When Ca2MgO3 (P-3m1) is calculated with GGA-PBEsol, the conventional cell volume (6 atoms) is 72.75 Å³.